crystal; space group; theory; computed minimum direct band gap [eV]; computed band gap with SOC [eV]; computed smallest same-k valence-to-conduction gap with SOC [eV]
C5H4NI; Fdd2; hybrid DFT (HSE06); 4.61; 4.49; 4.49